Calculated properties

## Al₂RuCu₂ (space group I4/mmm)
MACE-MPA-0 (machine-learned potential) results
cell volume V: 131.2 Å³
number of formula units Z: 2

## ZrSeS (space group Pmn2₁)
r2SCAN+rVV10 results
cell volume V (Z = 4): 297.0 Å³
volume per atom: 24.75 Å³

## SnPtSSe₃ (space group Pm)
rVV10 results
cell volume V: 140.8 Å³
number of formula units Z: 1

## NiPt5GeSi5 (space group Pm)
GGA-PBE results
cell volume V (12 atoms): 175.5 Å³

## CoRhCu₂Al₄ (space group Cmm2)
PET-OMat-S (machine-learned potential) results
cell volume V (16 atoms): 208.9 Å³

## Mg3Pt2H2 (space group I4/mmm)
r²SCAN results
cell volume V: 184.9 Å³
number of atoms in the cell: 14

## Na2Cu2IrO6 (space group C2/m)
r²SCAN results
cell volume V: 260.7 Å³
number of formula units Z: 2

## Ti₂CuSn₄ (space group P4/mbm)
r²SCAN results
cell volume V (14 atoms): 292.2 Å³